GeNbRh [Pnma, no. 62] | HSE06 + SOC | σ/τ (undoped, 300 K) 53 ×10¹⁸ per Ω m s | σ/τ (undoped, 600 K) 56 ×10¹⁸ per Ω m s | σ/τ (undoped, 900 K) 60 ×10¹⁸ per Ω m s
R-3m TlErS2(0001) on P21/m Bi2In4S9(101) | r2SCAN+rVV10 with HSE06 band edges (remark: 4f levels left out) | valence band offset ΔEv (positive if lower in the substrate) 1.29 eV
Au₃BaGa₄ [P4/mmm, no. 123] | r²SCAN | resistivity × MFP, worst axis 32.9 ×10⁻¹⁶ Ω m²
AsC₂GeTa₄ [P6̄m2, no. 187] | r²SCAN | volume-normalized absorption cross section of a small nanosphere in water (400–700 nm) 13 μm²/μm³ | volume-normalized absorption cross section of a small nanosphere in water (700–1350 nm) 4.0 μm²/μm³
NaZnAsO4 [I-4], +2% uniaxial strain along [100] | HSE06+BSE | EB of the lowest-lying direct exciton 0.721 eV | energy of the first bright exciton 4.469 eV | n(589 nm) with excitonic effects 1.784
Mg₆SSe₅ [C2/m, no. 12], self-trapped hole (STH) | r²SCAN | polaron self-trapping energy 0.02 eV | height of the level above the top of the valence band 0.81 eV | lattice distortion energy 0.79 eV
InF3 [R-3c], -1% biaxial strain in the (0001) plane | MACE-MPA-0+D3(BJ) (machine-learned potential) | total energy per atom referenced to zero strain 0.246 meV per atom | average in-plane stress (tensile positive) -0.265 GPa
orthoenstatite magnesium metasilicate, Li_Mg, 8c site (0.14, 0.12, 0.51), most favorable growth conditions for this defect | r2SCAN with HSE06 band edges (remark: further charges may be stable) | ΔEf(q = 0) with the Fermi energy at the VBM 1.23 eV | ΔEf(q = -1) with the Fermi energy at the VBM 3.28 eV